DFT results

r2SCAN meta-GGA predicts that ZrCu (space group Cm) has a hull distance of 21 meV per atom, an atomisation energy per atom of 4.93 eV/atom, a N(E$_{F}$) of 0.88 per eV per atom, a Sommerfeld constant without mass enhancement of 4.14 mJ/(mol K²) and a mass density of 7.40 g/cm^3. Experiment gives ZrCu (amorphous) a density of 7.3 g/cm³ (melt-spun metallic glass ribbon).
PBEsol+DMFT predicts that an isolated sheet of VSn$_{2}$Se$_{6}$ (space group C2/m) (2 layers) has a Sommerfeld constant of 27.342 mJ/(mol K²).